Formula  Space group  Functional  Result
Cd3HgS3Te  P3m1  Stillinger-Weber (force field)  volume of the conventional unit cell 215.5 Å³; number of atoms in the cell 8; volume per atom 26.93 Å³
Cs2 O5 Sn2  C2/m, no. 12  r²SCAN  volume of the conventional unit cell 361.7 Å³; number of formula units Z 2; volume per atom 20.09 Å³
Ca7 Ga16 Pt1 S16 Se16  P2, no. 3  r²SCANh  volume of the conventional unit cell 1332 Å³; number of formula units Z 1
Nb1 Rh3  Pm-3m, no. 221  BLYP  volume of the conventional unit cell (Z = 1) 61.76 Å³
Fe4 Ni1 Pd3  I4/mmm, no. 139  r²SCAN  volume of the conventional unit cell (16 atoms) 209.5 Å³
Ge2SiS6  Fdd2  r²SCAN+rVV10  volume of the conventional unit cell 1640 Å³; number of atoms in the cell 72; volume per atom 22.78 Å³
germanium diselenide  P-3m1, no. 164  LDA  volume of the conventional unit cell 63.78 Å³; number of atoms in the cell 3
Pt3 W1  I4/mmm, no. 139  rMS-RPBEl  volume of the conventional unit cell (8 atoms) 119.8 Å³
Al1 As1 In1 N1  P3m1, no. 156  r²SCAN  volume of the conventional unit cell (12 atoms) 225.8 Å³; volume per atom 18.81 Å³
Ba2PdRuO6  I4/m  r²SCAN  volume of the conventional unit cell (Z = 2) 279.6 Å³
Ge1 In2 O6 Zn1  R3, no. 146  r²SCAN  volume of the conventional unit cell (hexagonal axes) 333.9 Å³; number of formula units Z 3
V2 Zr1  I4/mmm, no. 139  r²SCAN  volume of the conventional unit cell (6 atoms) 99.47 Å³
PbSnTe2  Pmm2  PBE  volume of the conventional unit cell (Z = 1) 138.0 Å³
Mg2SSe  R-3m  PBEsol+D3(BJ)  volume of the conventional unit cell (hexagonal axes) 216.6 Å³; number of atoms in the cell 12
Li2WPd9  P4/mmm  r²SCAN  volume of the conventional unit cell (Z = 1) 174.8 Å³; volume per atom 14.57 Å³
Na1 Pt4 Sb2  R-3m, no. 166  PET-OMAD-S (machine-learned potential)  volume of the conventional unit cell (hexagonal axes) 409.3 Å³; number of formula units Z 3
Al5 Ir1 Rh4  P4/m, no. 83  PBEsol  volume of the conventional unit cell (10 atoms) 131.8 Å³
TlI  Cmcm  rev-vdW-DF2  volume of the conventional unit cell (Z = 4) 311.7 Å³
As7 Ga2 In5  R3m, no. 160  r²SCAN  volume of the conventional unit cell (hexagonal axes) 1128 Å³; number of formula units Z 3; volume per atom 26.87 Å³
Ca1 Ga3 H3 Si3 Sr2  R3, no. 146  PET-OMat-S+D3(BJ) (machine-learned potential)  volume of the conventional unit cell (hexagonal axes) 632.4 Å³; number of formula units Z 3
Au1 Ga1 Te2  P1, no. 1  r²SCAN+rVV10  volume of the conventional unit cell 234.9 Å³; number of formula units Z 2
Ge3 S2 Te1  P-3m1, no. 164  r²SCAN  volume of the conventional unit cell 131.1 Å³; number of formula units Z 1
bismuth vanadate  Pbcn, no. 60  PBEsol  volume of the conventional unit cell 314.8 Å³; number of formula units Z 4
EuNiAmSbO6  F-43m  r²SCAN+U  volume of the conventional unit cell (40 atoms) 494.8 Å³
S1 Zr2  Pnma, no. 62  r²SCAN+rVV10  volume of the conventional unit cell 663.8 Å³; number of atoms in the cell 36; volume per atom 18.44 Å³
Ge2 Pb1 Si5  R3m, no. 160  r²SCAN+SOC  volume of the conventional unit cell (hexagonal axes, Z = 3) 547.4 Å³
Sc2In3AlN6  P2/m  PBE  volume of the conventional unit cell 141.8 Å³; number of atoms in the cell 12
Se1 Te3 W2  P2/m, no. 10  r²SCAN+rVV10  volume of the conventional unit cell (12 atoms) 293.5 Å³; volume per atom 24.46 Å³
Cu1 Pd3 Zn2  P4/mmm, no. 123  r²SCAN  volume of the conventional unit cell 81.84 Å³; number of formula units Z 1
silicon carbide  P-6m2, no. 187  PBE  volume of the conventional unit cell (Z = 6) 128.4 Å³
Ge2 Hf1 O6 Zr1  P4mm, no. 99  PBEsol  volume of the conventional unit cell (10 atoms) 136.3 Å³
Bi3 Sr1  Pm-3m, no. 221  r²SCAN  volume of the conventional unit cell (4 atoms) 128.8 Å³